We ran band alignment in G0W0 (on r2SCAN's bands) on the (011) surface of GeAs2O7 (P-1) and found that its surface G₀W₀ ionisation potential (IP) is 11.51 eV and its E_vac − E_CBM (G0W0, most stable face) is 5.56 eV.